{"formula": "La2RhPt7Ge", "sg": "Amm2", "xc": "DFT-r2SCAN", "V_zz(La) [×10²¹ V/m²]": 5.91, "La quadrupolar asymmetry parameter η_Q": 0.20, "absolute value of the nuclear quadrupole coupling constant of lanthanum [MHz]": 29.4, "highest-frequency La NQR line [MHz]": 6.28}
{"formula": "Zn2TeS", "sg": "Cm", "case": "for T = 300 K", "xc": "DFT-r2SCAN", "lattice thermal conductivity [W/(m·K)]": 11, "monoisotopic lattice thermal conductivity [W/(m·K)]": 11, "lattice thermal conductivity at a crystallite size of 100 nm [W/(m·K)]": 4.6, "phonon thermal diffusivity [mm²/s]": 6.6, "volumetric specific heat at constant volume [MJ/(m³ K)]": 1.64, "heat-capacity-weighted anharmonic linewidth (% of frequency)": 1.7}